Calculated properties

Compound  Symmetry  Functional  Result
strontium aluminum niobium oxide (Sr2AlNbO6)  I4/m, tetragonal  revTPSS  unit cell volume (20 atoms) 241.1 Å³
La3Tl3S3TeSe2  Cm, monoclinic  r2SCAN  unit cell volume 766.4 Å³; number of formula units Z 2
InGa3Te2S2  P3m1  r2SCAN+D3(BJ)  unit cell volume 215.2 Å³; number of formula units Z 1
Cr-Ni compound CrNi  P4/mmm, tetragonal  MS2  unit cell volume 21.14 Å³; number of formula units Z 1; volume per atom 10.57 Å³
corundum-type Rh2O3  -  HSE06  unit cell volume (hexagonal axes, 30 atoms) 312.3 Å³
hafnium tantalum niobium carbide (HfTaNbC3)  P-3m1, trigonal  r2SCAN+rVV10  unit cell volume (12 atoms) 138.1 Å³
Cd4SbAsCl2  I-4, tetragonal  r2SCAN  unit cell volume (Z = 2) 497.8 Å³
L12 YAl3  Pm-3m  PBEsol  unit cell volume (Z = 1) 75.17 Å³
yttrium platinum bismuth antimonide (Y2Pt2BiSb)  R3m, rhombohedral  PET-OMat-S (machine-learned potential)  unit cell volume (hexagonal axes, Z = 3) 447.0 Å³
HfNiGe  P-62m  PBEsol  unit cell volume (9 atoms) 134.1 Å³
Z-phase TaCrN  P4/nmm, tetragonal  OFR2  unit cell volume 65.67 Å³; number of formula units Z 2
Cs2Ca2PAs  P21/m  MACE-MPA-0 (machine-learned potential)  unit cell volume (12 atoms) 424.3 Å³; volume per atom 35.36 Å³
calcium manganese oxide (Ca3MnO4)  C2/m, monoclinic  PBEsol  unit cell volume 205.3 Å³; number of formula units Z 2
wurtzite GaAs  -  SevenNet-l3i5 (machine-learned potential)  unit cell volume (4 atoms) 95.16 Å³; volume per atom 23.79 Å³
kesterite Ag2ZnGeS4  -  PBE+D3(BJ)  unit cell volume (Z = 2) 341.1 Å³
Y-Mg compound YMg12  I4/mmm, tetragonal  r2SCAN  unit cell volume 612.8 Å³; number of atoms in the cell 26